Calculations on BaPtSrZn in R3m, No. 160 with r²SCAN+rVV10 yield a unit cell volume (hexagonal axes) of 414.7 Å³ and a number of formula units Z of 3.
Calculations on CdO₃Sr₂ in P-3m1, No. 164 with mBEEF yield a unit cell volume of 95.87 Å³ and a number of formula units Z of 1.
Calculations on C₆LuNb₅ in C2/m, No. 12 with r2SCAN meta-GGA yield a unit cell volume (Z = 2) of 278.6 Å³ and a volume per atom of 11.61 Å³.
Calculations on AlBiO₃ in Cm, No. 8 with r²SCAN+rVV10 yield a cell volume V (Z = 2) of 116.8 Å³.
Calculations on TiMo3N4 in P2/m with WC yield a cell volume (8 atoms) of 78.43 Å³.
Calculations on Au₂Cu₂SeTe in Amm2, No. 38 with DFT (PBE) yield a volume of the conventional unit cell of 271.8 Å³ and a number of formula units Z of 2.
With r2SCAN meta-GGA, we obtain for Mo₃S₄ in P-1, No. 2 a cell volume of 227.6 Å³, a number of formula units Z of 2 and a volume per atom of 16.26 Å³.
With r²SCAN+SOC, we obtain for Hg3Se2Te in P3m1 a conventional cell volume of 186.9 Å³ and a number of formula units Z of 1.
With r2SCAN meta-GGA, we obtain for Sn3Sb in I-42d a cell volume V of 448.6 Å³ and a number of atoms in the cell of 16.
Calculations on CoFe in Cmmm, No. 65 with DFT (PBEsol) yield a volume of the conventional unit cell (4 atoms) of 44.12 Å³.
With DFT (PBEsol), we obtain for Pb2SrCaTe4 in P2/m a cell volume of 270.1 Å³, a number of formula units Z of 1 and a volume per atom of 33.77 Å³.
Calculations on ZnF2 in R-3m with PET-OMat-S+D3(BJ) (machine-learned potential) yield a cell volume V (hexagonal axes) of 110.3 Å³ and a number of atoms in the cell of 9.
With DFT (PBE), we obtain for Al2PSb in R-3m a cell volume (hexagonal axes) of 238.7 Å³, a number of formula units Z of 3 and a volume per atom of 19.89 Å³.
Calculations on AlInO₆Sc₂ in Cm, No. 8 with MACE-MPA-0 (machine-learned potential) yield a cell volume of 236.2 Å³ and a number of atoms in the cell of 20.
Calculations on NbIr3 in P63/mmc with AM05 yield a volume of the conventional unit cell (8 atoms) of 116.9 Å³ and a volume per atom of 14.61 Å³.
With PET-OMat-S (machine-learned potential), we obtain for AlCo₂YZr in Imm2, No. 44 a unit cell volume of 172.0 Å³ and a number of atoms in the cell of 10.
With PET-OMAD-S (machine-learned potential), we obtain for CuPt-ordered AsIn₂P in R3m, No. 160 a cell volume (hexagonal axes) of 321.5 Å³, a number of atoms in the cell of 12 and a volume per atom of 26.79 Å³.
Calculations on AuBiCuSb in P3m1, No. 156 with PET-OMat-S (machine-learned potential) yield a cell volume of 92.50 Å³, a number of formula units Z of 1 and a volume per atom of 23.12 Å³.
With DFT (PBEsol), we obtain for Sn3GeSi2 in P-1 (remark: doubtful: it relaxed to a cell whose proportions differ from the given one's by over 8%) a unit cell volume (12 atoms) of 325.9 Å³ and a volume per atom of 27.16 Å³.
With SevenNet-l3i5+D3(BJ) (machine-learned potential), we obtain for Mg3HgO4 in P3m1 a conventional cell volume of 106.9 Å³ and a number of formula units Z of 1.
Calculations on Co₂GeSn₂ in P-3m1, No. 164 with optB88-vdW yield a unit cell volume of 84.17 Å³ and a number of atoms in the cell of 5.
Calculations on C₃MoNbTa in Imm2, No. 44 with DFT (PBEsol) yield a unit cell volume (Z = 2) of 128.6 Å³ and a volume per atom of 10.72 Å³.
With DFT (PBEsol), we obtain for N₂SrTi in P4/nmm, No. 129 a unit cell volume (Z = 2) of 113.6 Å³.
Calculations on Zr4S3OH4Br4 in R3m with r²SCAN+D3(BJ) yield a volume of the unit cell (hexagonal axes, 48 atoms) of 844.7 Å³.
With r²SCAN+rVV10, we obtain for La2Ni2I in P-6m2 a volume of the unit cell (5 atoms) of 128.1 Å³.
Calculations on TiVNi4Be2 in P4/mmm with r2SCAN meta-GGA yield a unit-cell volume (8 atoms) of 84.40 Å³.
With DFT (PBEsol), we obtain for AlBiO₆Zn₂ in R3, No. 146 a unit cell volume (hexagonal axes, Z = 3) of 325.2 Å³.
Calculations on MnZn5 in Cmmm with HSE06 hybrid DFT yield a cell volume V of 180.8 Å³ and a number of atoms in the cell of 12.
Calculations on Cs₅LuNi₄O₁₀ in I-4, No. 82 with r2SCAN meta-GGA yield a unit cell volume (Z = 4) of 1502 Å³ and a volume per atom of 18.77 Å³.
With r2SCAN meta-GGA, we obtain for F₆GaLiTl₂ in P-3m1, No. 164 a cell volume V (Z = 1) of 150.9 Å³.
Calculations on Sc₂Te₃Y in P6₃/mmc, No. 194 with r2SCAN meta-GGA yield a unit cell volume (Z = 2) of 321.2 Å³.
Calculations on MgPtPdAl in F-43m with MACE-MPA-0 (machine-learned potential) yield a cell volume of 242.0 Å³ and a number of atoms in the cell of 16.